L12 Ni₃Fe; DFT (PBE); cell volume (Z = 1) 44.46 Å³
Mg₂FeGaAl₂O₈ [C222₁, #20]; r²SCAN+U; cell volume (Z = 4) 547.1 Å³; volume per atom 9.770 Å³
MgIn₃ [Pm3̄m, #221]; DFT (r2SCAN); cell volume 97.00 Å³; number of formula units Z 1
TlBiP2S6 [P21]; r²SCAN+rVV10; cell volume (20 atoms) 476.4 Å³
PdGe2 [Cmce]; DFT (PBEsol); cell volume 410.1 Å³; number of formula units Z 8; volume per atom 17.09 Å³
AgSn₂ [I4/mmm, #139]; RPBE; cell volume 151.2 Å³; number of formula units Z 2
Na₂VOF₅ [P3₁, #144]; PBE+U; cell volume (Z = 3) 361.5 Å³; volume per atom 13.39 Å³
ZrSnSe₄ [Imm2, #44]; vdW-DF2; cell volume 362.3 Å³; number of formula units Z 2